C10H16N2O2 (P-1), at 1 GPa; HSE06+D3; computed band gap 4.18 eV
MgZn3Te3Se (Amm2); DFT (PBEsol); bulk modulus 48 GPa